DFT results

r2SCAN run on ordered CaMg0.5Zn1.5 (P63/mmc) finished: volume-normalized absorption cross section of a small nanosphere in water (400–700 nm) = 29 μm²/μm³, volume-normalized absorption cross section of a small nanosphere in water (700–1350 nm) = 2.9 μm²/μm³
r2SCAN run on Rh2IrZn9 (P-1) finished: volume-normalized absorption cross section of a small nanosphere in water (400–700 nm) = 16 μm²/μm³, volume-normalized absorption cross section of a small nanosphere in water (700–1350 nm) = 5.5 μm²/μm³
r2SCAN run on LaY5Au4 intermetallic (P4/mmm) finished: volume-normalized absorption cross section of a small nanosphere in water (400–700 nm) = 30 μm²/μm³, volume-normalized absorption cross section of a small nanosphere in water (700–1350 nm) = 5.7 μm²/μm³
r2SCAN run on Mg2Zr intermetallic (Cmcm) finished: volume-normalized absorption cross section of a small nanosphere in water (400–700 nm) = 14 μm²/μm³, volume-normalized absorption cross section of a small nanosphere in water (700–1350 nm) = 4.0 μm²/μm³
r2SCAN run on RhPt3Si4 (rhodium platinum silicide) (Pm) finished: volume-normalized absorption cross section of a small nanosphere in water (400–700 nm) = 8.7 μm²/μm³, volume-normalized absorption cross section of a small nanosphere in water (700–1350 nm) = 6.6 μm²/μm³
r2SCAN run on RhPd2PtGa2 (Pmc21) finished: volume-normalized absorption cross section of a small nanosphere in water (400–700 nm) = 17 μm²/μm³, volume-normalized absorption cross section of a small nanosphere in water (700–1350 nm) = 4.1 μm²/μm³
r2SCAN run on Cu2InGa2 intermetallic (P63/mmc) finished: volume-normalized absorption cross section of a small nanosphere in water (400–700 nm) = 8.9 μm²/μm³, volume-normalized absorption cross section of a small nanosphere in water (700–1350 nm) = 2.6 μm²/μm³
r2SCAN run on Sr2CoAsN (P4/mmm) finished: volume-normalized absorption cross section of a small nanosphere in water (400–700 nm) = 15 μm²/μm³, volume-normalized absorption cross section of a small nanosphere in water (700–1350 nm) = 9.1 μm²/μm³
r2SCAN run on LaCuAsP (Imm2) finished: volume-normalized absorption cross section of a small nanosphere in water (400–700 nm) = 9.9 μm²/μm³, volume-normalized absorption cross section of a small nanosphere in water (700–1350 nm) = 4.8 μm²/μm³
r2SCAN run on Pt2AgSn (P4/mmm) finished: volume-normalized absorption cross section of a small nanosphere in water (400–700 nm) = 15 μm²/μm³, volume-normalized absorption cross section of a small nanosphere in water (700–1350 nm) = 6.3 μm²/μm³
r2SCAN run on Zn2GaAl4 intermetallic (R-3m) finished: volume-normalized absorption cross section of a small nanosphere in water (400–700 nm) = 3.1 μm²/μm³, volume-normalized absorption cross section of a small nanosphere in water (700–1350 nm) = 0.95 μm²/μm³
r2SCAN run on Sr2MgAg7 intermetallic (P-4m2) finished: volume-normalized absorption cross section of a small nanosphere in water (400–700 nm) = 39 μm²/μm³, volume-normalized absorption cross section of a small nanosphere in water (700–1350 nm) = 3.7 μm²/μm³
r2SCAN run on V (Fd-3m) finished: volume-normalized absorption cross section of a small nanosphere in water (400–700 nm) = 10 μm²/μm³, volume-normalized absorption cross section of a small nanosphere in water (700–1350 nm) = 2.5 μm²/μm³
r2SCAN run on InGaRhS4 (Imma) finished: volume-normalized absorption cross section of a small nanosphere in water (400–700 nm) = 8.8 μm²/μm³, volume-normalized absorption cross section of a small nanosphere in water (700–1350 nm) = 10 μm²/μm³
r2SCAN run on Zr2NbSi2 (zirconium niobium silicide) (P4/mbm) finished: volume-normalized absorption cross section of a small nanosphere in water (400–700 nm) = 13 μm²/μm³, volume-normalized absorption cross section of a small nanosphere in water (700–1350 nm) = 5.4 μm²/μm³
r2SCAN run on LaPd2In intermetallic (P63/mmc) finished: volume-normalized absorption cross section of a small nanosphere in water (400–700 nm) = 25 μm²/μm³, volume-normalized absorption cross section of a small nanosphere in water (700–1350 nm) = 5.8 μm²/μm³